Simulation summary

We ran DFT-r2SCAN on LuSI (space group R-3m) (temperature: 300, carriers: holes, doping: 19) and found that its AMSET hole mobility along the second-best axis at 300 K is 9 cm²/(V s), its electrical conductivity σ computed with AMSET for 10¹⁹ cm⁻³ hole doping at 300 K is 37 S/cm, its hole deformation potential is 1.7 eV and its electronic relative permittivity εel provided to AMSET is 5.0.

When SiBrCl (space group P21/m) (temperature: 300, carriers: holes, doping: 19) is calculated with DFT-r2SCAN, the AMSET hole mobility along the second-best axis at 300 K is 5 cm²/(V s), the polar optical phonon (POP) fraction of intrinsic hole scattering at 300 K is 91 %, the μh (p = 10¹⁹ cm⁻³, 300 K, AMSET) is 17 cm²/(V s), the electrical conductivity σ computed with AMSET for 10¹⁹ cm⁻³ hole doping at 300 K is 27 S/cm, the dimensionless figure of merit at 300 K, optimized over hole concentration, for an assumed phonon thermal conductivity is 0.27 and the hole deformation potential is 1.6 eV.

When Mg2CaN2 (space group P-3m1) (temperature: 300, carriers: holes, doping: 19) is calculated with DFT-r2SCAN, the AMSET hole mobility along the second-best axis at 300 K is 10 cm²/(V s), the polar optical phonon (POP) fraction of intrinsic hole scattering at 300 K is 92 %, the μh (p = 10¹⁹ cm⁻³, 300 K, AMSET) is 16 cm²/(V s), the electrical conductivity σ computed with AMSET for 10¹⁹ cm⁻³ hole doping at 300 K is 26 S/cm, the dimensionless figure of merit at 300 K, optimized over hole concentration, for an assumed phonon thermal conductivity is 0.41 and the hole deformation potential is 3.2 eV.

When RbNaPb2O3 (space group R32) (temperature: 300, carriers: holes, doping: 19) is calculated with DFT-r2SCAN, the AMSET hole mobility along the second-best axis at 300 K is 22 cm²/(V s), the polar optical phonon (POP) fraction of intrinsic hole scattering at 300 K is 96 %, the μh (p = 10¹⁹ cm⁻³, 300 K, AMSET) is 21 cm²/(V s), the electrical conductivity σ computed with AMSET for 10¹⁹ cm⁻³ hole doping at 300 K is 33 S/cm, the dimensionless figure of merit at 300 K, optimized over hole concentration, for an assumed phonon thermal conductivity is 0.13 and the hole deformation potential is 1.4 eV.

When InSmSe2 (space group R-3m) (temperature: 300, carriers: holes, doping: 19) is calculated with DFT-r2SCAN, the AMSET hole mobility along the second-best axis at 300 K is 73 cm²/(V s), the electrical conductivity σ computed with AMSET for 10¹⁹ cm⁻³ hole doping at 300 K is 346 S/cm and the hole deformation potential is 4.3 eV.

We ran DFT-r2SCAN on PdGeS3 (space group Pmma) (temperature: 300, carriers: holes, doping: 19) and found that its AMSET hole mobility along the second-best axis at 300 K is 43 cm²/(V s), its polar optical phonon (POP) fraction of intrinsic hole scattering at 300 K is 88 %, its Fröhlich scattering rate for holes in the pristine material at 300 K is 38.1 per ps, its μh (p = 10¹⁹ cm⁻³, 300 K, AMSET) is 46 cm²/(V s), its electrical conductivity σ computed with AMSET for 10¹⁹ cm⁻³ hole doping at 300 K is 74 S/cm and its dimensionless figure of merit at 300 K, optimized over hole concentration, for an assumed phonon thermal conductivity is 0.22.